{"formula": "As₂CoSr", "sg": "P4/nmm, #129", "xc": "r2SCAN + spin-orbit coupling", "orbital moment μ_L of Co with magnetisation parallel to [1 1̄ 0] [μ_B]": 0.069, "orbital moment μ_L of Co with magnetisation parallel to [110] [μ_B]": 0.041}